| Formula | Symmetry | System | Theory | Result |
|---|---|---|---|---|
| RhNa2 | Fm-3m | - | CHGNet 0.3.0 (machine-learned potential) | lowest optical phonon frequency at Γ (imaginary shown as negative) 130.6 cm^-1 |
| ordered Mg0.25Cd0.25Zn0.5Te | I-4 | light: lamp, lifetime: 1, gap: HSE06, bands: semilocal | AMSET (on r²SCAN's bands) | μ_n in the cell 414.9 cm² V⁻¹ s⁻¹; hole drift mobility in the PV cell 45.9 cm² V⁻¹ s⁻¹ |
| CuSbF6 | P-31c | - | DFT (r2SCAN) | CIE L* 62; a* 25; color parameter b* 97; colour coordinate C* (CIELAB) 100 |
| VSnAgO5(100) slab | C2/c | O-terminated, with O and AgSnVO beneath | DFT (r2SCAN) | perpendicular relaxation of the outermost oxygen atoms away from the slab's central plane -0.10 Å |
| HfSc2S4 | Cmmm | - | DFT (PBEsol) | calculated bandgap 0.00 eV |
| Y6PSe3S2 | C2/m | - | DFT (r2SCAN) | ε″ (interband, 0.5 eV) 56; ε″ (interband, 0.75 eV) 18; ε″ (interband, 1 eV) 8.0; ε″ (interband, 1.25 eV) 20; ε″ (interband, 1.5 eV) 11; ε″ (interband, 2 eV) 3.8 |
| AlZnPdZr | F-43m | - | DFT (r2SCAN) | λ at the reflectance dip 510 nm; R_min at the reflectivity dip 41 % |
| C8H5CrNO3 | P21/c | - | r²SCAN+rVV10 | energy above hull (E_hull) 422 meV atom⁻¹; atomization energy per atom 5.29 eV per atom; mass per unit volume 1.84 g/cm³ |
| bütschliite K2CaC2O6 | - | - | optB88-vdW | ΔH_f -2.21 eV per atom |
| PPbF7 | P-1 | - | rVV10 | ΔH_f -2.61 eV per atom |
| cubic ZrN(100) grown on tetragonal FeNi(001), fit 3 | - | - | r²SCAN+rVV10 | work of separation W_sep 2.87 J m-2; minimum interfacial distance 2.02 Å; contact potential difference Φ(ZrN) − Φ(FeNi) -2.36 eV |
| SrTbAl3O7 | Cmm2 | - | DFT (r2SCAN) | atomic volume 12.9 A^3/atom |